PET-OMat-S (machine-learned potential) gives Cs5AgBr4 in I4/mmm a conventional cell volume (Z = 2) of 1033 Å³.

MACE-MPA-0 (machine-learned potential) predicts that Ni1 O2 Zn1 in R$\bar{3}$m has a conventional cell volume (hexagonal axes, 12 atoms) of 118.5 Å³.

DFT (r2SCAN) predicts that Ge2NbO6 in R-3m has a cell volume (hexagonal axes) of 320.8 Å³, a number of atoms in the cell of 27 and a volume per atom of 11.88 Å³.

DFT-PBEsol gives Hf2 O8 Si1 Sn1 in Immm a volume of the conventional unit cell of 267.5 Å³, a number of formula units Z of 2 and a volume per atom of 11.15 Å³.